First-principles data

Ga₂AlPAs₂ (#119); PBEsol; unit cell volume (Z = 2): 262.4 Å³; volume per atom: 21.87 Å³
Cs₂AgCoI₅Cl (#8); PBEsol; conventional cell volume: 722.4 Å³; number of atoms in the cell: 20
RuCoPd₂Si₈ (#10); PBE; unit-cell volume: 180.7 Å³; number of formula units Z: 1
NaHS (#87); SevenNet-0 (machine-learned potential); volume of the conventional unit cell: 452.2 Å³; number of atoms in the cell: 24
TaMo₂SiC₄ (#156); r2SCAN; unit cell volume: 100.1 Å³; number of atoms in the cell: 8
YCu (#221); PBEsol; unit cell volume (2 atoms): 40.17 Å³
HgBr (#186); rev-vdW-DF2; unit cell volume (4 atoms): 128.7 Å³
PuOsB4 (Cmmm); r2SCAN; unit cell volume (Z = 4): 247.7 Å³
CuInSn2O6 (R3); MACE-MPA-0 (machine-learned potential); unit-cell volume (hexagonal axes, Z = 3): 383.8 Å³
WMoS₃Se (#8); PBE+D3(BJ); unit-cell volume: 428.4 Å³; number of formula units Z: 4
BaPbNb2O6 (I4/mmm); SevenNet-0 (machine-learned potential); unit-cell volume (20 atoms): 281.9 Å³
Sc2AsPO8 (I-4m2); MACE-MPA-0 (machine-learned potential); unit cell volume: 276.5 Å³; number of atoms in the cell: 24
LuMnO₃ (#62); r²SCAN+U; unit cell volume: 220.2 Å³; number of atoms in the cell: 20
Li2MgGe (P63mc); HSE06; unit cell volume: 139.5 Å³; number of formula units Z: 2
Mg₃N₂ (#167); MACE-MPA-0+D3(BJ) (machine-learned potential); unit cell volume (hexagonal axes, Z = 6): 350.1 Å³; volume per atom: 11.67 Å³
In₂S (#12); MACE-MPA-0 (machine-learned potential) (remark: doubtful: it relaxed to a cell whose proportions differ from the given one's by over 8%); volume of the unit cell: 341.2 Å³; number of formula units Z: 4